Calculated properties

At the PBEsol+DMFT at 600 K level, cubic RbPdCrF6 (F-43m) (double counting: following, kelvin: 600) shows a magnetic-ion character at the poorer band edge in DMFT, set to 0 if gapless or if a wide band determines the gap of 30 %.
According to PBEsol+DMFT at 600 K with a fixed double counting, HfFeP (P-62m) (double counting: fixed, kelvin: 600) has a magnetic-ion character at the poorer band edge in DMFT, set to 0 if gapless or if a wide band determines the gap of 0.0 %.
According to PBEsol+DMFT at 1200 K with a fixed double counting, cubic MnCoIrGe (F-43m) (double counting: fixed, kelvin: 1200) has a magnetic-ion character at the poorer band edge in DMFT, set to 0 if gapless or if a wide band determines the gap of 0.0 %.
According to PBEsol+DMFT at 600 K with a fixed double counting, orthorhombic CrFe2GaGe2 (Cmmm) has a magnetic-ion character at the poorer band edge in DMFT, set to 0 if gapless or if a wide band determines the gap of 0.0 %.